DFT results

At the r2SCAN+U level, Na2FeReO6 (R-3) shows a ΔEf of -1.9 eV per atom.